DFT results

Hg<sub>3</sub>Ti<sub>5</sub>O<sub>12</sub> [P2, #3] by PBE => unit-cell volume 1067 Å³, number of atoms in the cell 20